Within r2SCAN meta-GGA, trigonal LiEuCu2P2 (P-3m1) is found to have a unit-cell volume (6 atoms) of 93.84 Å³ and a volume per atom of 15.64 Å³.
Within r2SCAN meta-GGA, cubic BaSrCaSeO6 (F-43m) is found to have a unit-cell volume of 533.2 Å³ and a number of atoms in the cell of 40.